According to DFT (r2SCAN), ZnAcAsO (space group P4/nmm) has a unit-cell volume (Z = 2) of 163.2 Å³ and a volume per atom of 20.40 Å³. According to DFT (r2SCAN), Mg2ScSbO6 (space group R3) has a unit-cell volume (hexagonal axes) of 328.8 Å³ and a number of atoms in the cell of 30. At the PBE+D3(BJ) level, SnW2MoS8 (space group P3m1) shows a unit-cell volume (12 atoms) of 220.6 Å³. At the hybrid DFT (HSE06) level, MgCuCsS2 (space group I-4m2) shows a unit-cell volume of 240.4 Å³ and a number of atoms in the cell of 10.